First-principles data

Task: estimate the r2SCAN+rVV10 with HSE06 band edges result for the cubic KI(110)/hexagonal K3As(0001) interface, lattice match 2.
Answer: valence offset (film less substrate) -3.28 eV and conduction offset (film less substrate) 0.706 eV

Q: What does r2SCAN+rVV10 with HSE06 band edges give for P63/mmc WS2(0001) on Pm-3m RbAu(110)?
A: The valence offset (film less substrate) is -1.75 eV and the conduction offset (film less substrate) is -0.43 eV.

Q: What does r2SCAN+rVV10 with HSE06 band edges give for the cubic InP(110)/tetragonal InGaP2(112) [zincblende (110)] interface, lattice match 2 (remark: not checked against measurements)?
A: The valence offset (film less substrate) is 0.03 eV and the conduction offset (film less substrate) is -0.37 eV.

Q: What does r2SCAN+rVV10 with HSE06 band edges give for Fm-3m CaO(100) on Fddd RuGa2(001)?
A: The valence offset (film less substrate) is -3.28 eV and the conduction offset (film less substrate) is 1.44 eV.

Q: What does r2SCAN+rVV10 with HSE06 band edges give for the rhombohedral BaSnF6(01-12)/cubic Ag2O(100) interface?
A: The valence offset (film less substrate) is -4.76 eV and the conduction offset (film less substrate) is 1.96 eV.

Q: What does r2SCAN+rVV10 with HSE06 band edges give for the cubic AlAs(100)/cubic BeTe(100) interface, lattice match 2?
A: The valence offset (film less substrate) is -0.630 eV and the conduction offset (film less substrate) is -1.03 eV.

Q: What does r2SCAN+rVV10 with HSE06 band edges give for the trigonal Pr2O3(01-11)/orthorhombic Si2N2O(100) interface (remark: 4f levels left out)?
A: The valence offset (film less substrate) is -0.0546 eV and the conduction offset (film less substrate) is -1.51 eV.

Q: What does r2SCAN+rVV10 with HSE06 band edges give for the tetragonal AlInAs2(100) [zincblende (110)]/cubic ZnAl2S4(110) interface?
A: The valence offset (film less substrate) is 2.11 eV and the conduction offset (film less substrate) is 0.0947 eV.